According to r²SCAN, Rb₂CuF₄ (Cmce) (remark: the magnetic order is undecided) has a magnetic moment of 1.00 μB per formula unit. At the r²SCAN level, W3ReGeAs5 (Cm) shows a magnetic moment of 0.00 μB per formula unit. According to PBE, Pt2Si (P-62m) has a magnetic moment of 0.00 μB per formula unit. According to vdW-DF-C09, ZrTaNbMoS₈ (Pmm2) (remark: doubtful: a missing or small moment may come from starting with too little spin, or none) has a magnetic moment of 0.00 μB per formula unit. According to PBE, HfVS4 (P2/m) has a magnetic moment of 1.02 μB per formula unit. At the r²SCAN+U level, CuCr2O7 (C2) (remark: the magnetic order is undecided) shows a magnetic moment of 1.0 μB per formula unit. At the r²SCAN0 level, calcium-ferrite-type CaGa₂O₄ (Pnma) shows a magnetic moment of 0.00 μB per formula unit. At the r²SCAN level, CdZn3O4 (Cmcm) shows a magnetic moment of 0.00 μB per formula unit. According to r²SCAN, Mn₂Co₂PdPt₅Ni₆ (Fmm2) (remark: another spin order may be lower) has a magnetic moment of 19.21 μB per formula unit. According to PBE+U, Cd₃ZnCrO₆ (Cc) (remark: another spin order may be lower) has a magnetic moment of 2.00 μB per formula unit. According to r²SCAN, defect chalcopyrite CdIn₂Te₄ has a magnetic moment of 0.00 μB per formula unit. According to r²SCAN, HfZr₃Re₆Zn₂ (P3m1) (remark: the magnetic order is undecided) has a magnetic moment of 0.26 μB per formula unit. According to r²SCAN+rVV10, La₃Fe₂O₇ (I4/mmm) (remark: another spin order may be lower) has a magnetic moment of 8.47 μB per formula unit. According to HSEsol, AgAlSi₂P₄ (I4̄) has a magnetic moment of 0.00 μB per formula unit. At the HSE06+D3 level, PrFe₄P₁₂ (Im3̄) (remark: 4f moments left out) shows a magnetic moment of 0.5 μB per formula unit. At the r²SCAN+rVV10 level, Ni7Sn (P-6m2) shows a magnetic moment of 3.61 μB per formula unit. At the r²SCAN+U level, Li2Mn2Si4O11 (P-1) shows a magnetic moment of 0.00 μB per formula unit. At the r²SCANh level, In₂Po₂O₇ (Fd3̄m) shows a magnetic moment of 0.00 μB per formula unit. According to LDA, MnZn (Pm3̄m) (remark: other calculations of this phase find no net moment) has a magnetic moment of 2.94 μB per formula unit. At the r²SCAN level, MgCrO₄ (Cmcm) shows a magnetic moment of 0.00 μB per formula unit. According to r²SCAN, TlAuS₂ (P42₁2) has a magnetic moment of 0.00 μB per formula unit. At the PBEsol+SOC level, AgCo (P4/mmm) (remark: another spin order may be lower) shows a magnetic moment of 1.72 μB per formula unit. According to r²SCAN+rVV10, SiS₂F₁₂ (R3̄) has a magnetic moment of 0.00 μB per formula unit. At the PBEsol level, Fe2Pd3Cu (P4/mmm) shows a magnetic moment of 6.69 μB per formula unit.